Calculated properties

SnSiC2 in P3m1 was studied in PBE+D3(BJ), where its unit cell volume (8 atoms) equals 106.4 Å³.
Within rSCAN, tetragonal SrRhNiGa$_2$ in I-4m2 is found to have a unit cell volume (Z = 2) of 186.9 Å³.
tetragonal Mn$_6$C$_3$Sb$_2$ in P4$_2$/m was studied in r2SCAN, where its unit cell volume (Z = 2) equals 295.7 Å³.
Within PBEsol, orthorhombic CaBr$_2$ is found to have a unit cell volume of 191.6 Å³ and a number of formula units Z of 2.